Calculated properties

1. LuRh$_2$ Laves phase: HSE06 volume of the conventional unit cell 408.7 Å³, number of atoms in the cell 24
2. CsAgAs2O6 [P1]: r2SCAN volume of the unit cell (10 atoms) 179.5 Å³